Compound  Symmetry  Method  Result  experiment
LiGdO2  P21/c  PBE  calculated least direct gap 3.12 eV  -
cubic Rb$_{2}$KScCl$_{6}$  Fm$\bar{3}$m, no. 225  HSE06  calculated least direct gap 5.71 eV  -
orthorhombic KGe$_{3}$P$_{3}$  Pmc2$_{1}$, no. 26  HSE06  calculated least direct gap 2.14 eV  -
monoclinic Na$_{3}$YBr$_{6}$  P2$_{1}$/c, no. 14  HSE06  calculated least direct gap 5.54 eV  -
Ba2HfSnO6  I4/mmm  HSE06  calculated least direct gap 5.61 eV; calculated band gap with spin-orbit coupling 5.57 eV; density 7.78 g/cm³; energy above competing phases -5 meV/atom  -
tetragonal Mg$_{3}$PN  I4/mcm, no. 140  HSE06  calculated least direct gap 2.32 eV  -
CsKCdPb  P21/m  r2SCAN  calculated least direct gap 0.40 eV  -
alpha-Sr$_{3}$(PO$_{4}$)$_{2}$  -  HSE06  calculated least direct gap 7.70 eV  -
chalcopyrite AgGaSe$_{2}$  -  HSE06  calculated least direct gap 1.40 eV  band gap 1.83 eV
trigonal LiMgAlF$_{6}$  P312, no. 149  HSE06  calculated least direct gap 10.20 eV; density 3.28 g/cm³; energy above competing phases 40 meV/atom  -
orthorhombic LiMnO$_{4}$  Cmcm, no. 63  HSE06  calculated least direct gap 2.70 eV  -
CdGeO3  P-31c  HSE06  calculated least direct gap 3.25 eV; density 6.81 g/cm³; energy above competing phases 40 meV/atom  CdGeO3 (diopside type, C2/c): density 5.7 g/cm³ (direct density measurement)
UNbO4Cl2  P-1  r2SCAN+rVV10  calculated least direct gap 1.06 eV  -
rhombohedral YBr$_{3}$  R$\bar{3}$, no. 148  HSE06  calculated least direct gap 5.30 eV  -
Ti3O2S4  C2/m  HSE06  calculated least direct gap 1.15 eV  -
CsBiF6  R-3  HSE06  calculated least direct gap 5.56 eV  -
monoclinic CuFe$_{3}$S$_{5}$  Cc, no. 9  r2SCAN  calculated least direct gap 0.77 eV  -
rhombohedral NaInS$_{2}$  R$\bar{3}$m, no. 166  HSE06  calculated least direct gap 3.05 eV  -
matlockite-type BaIF  -  HSE06  calculated least direct gap 4.99 eV  -
Cs2TlSb3  R3m  PBEsol  calculated least direct gap 0.61 eV  -
wurtzite GaAs  P63mc  HSE06  calculated least direct gap 1.44 eV  GaAs (F-43m): band gap 1.42 eV (298 K, direct)
triclinic LiGd$_{2}$MoO$_{6}$  P$\bar{1}$, no. 2  r2SCAN  calculated least direct gap 1.36 eV  -
tetragonal InSbO$_{4}$  I4$_{1}$md, no. 109  HSE06  calculated least direct gap 2.27 eV  -
monoclinic CaGeSiO$_{5}$  C2/c, no. 15  HSE06  calculated least direct gap 5.87 eV; density 4.23 g/cm³; energy above competing phases 9 meV/atom  -